Computed values

At the r2SCAN meta-GGA level, In9Cu2Ca (I41/amd) shows a volume of 24.3 Å³ per atom.

At the r2SCAN meta-GGA level, ScSrPO (Pmc21) shows a volume of 23.8 Å³ per atom.